Calculations on monoclinic YCu₂ScTe₄ (P2/m) (300 K) with r²SCAN+rVV10 yield a phononic part of the thermal conductivity for heat flow along the crystallographic a axis of 1.4 W m⁻¹ K⁻¹, a lattice thermal conductivity κ_l in the b direction of 2.5 W m⁻¹ K⁻¹ and a κ_ph ∥ c of 1.6 W m⁻¹ K⁻¹.
With r2SCAN meta-GGA, we obtain for MnAlCr2Se6 (R3) (at 300 K) (remark: metallic, and in good metals electrons carry most of the heat; the lattice part leaves out scattering by electrons, so may be too high) a lattice heat conductivity of 4.6 W m⁻¹ K⁻¹, a lattice thermal conductivity κ_l in the absence of isotopic disorder of 4.6 W m⁻¹ K⁻¹, a κ_lat (grain size 100 nm) of 3.1 W m⁻¹ K⁻¹, a lattice thermal diffusivity of 2.4 mm²/s, a constant-volume volumetric heat capacity ρc_v of 1.90 MJ/(m³ K) and a heat-capacity-weighted anharmonic linewidth-to-frequency ratio in percent of 1.6.